First-principles data

| crystal | space group | functional | density [g/cc] | signed distance to the hull of all other phases (positive above) [meV atom⁻¹] |
|---|---|---|---|---|
| F4HNP2 | C2/c | r2SCAN+D4 | 2.16 | 140 |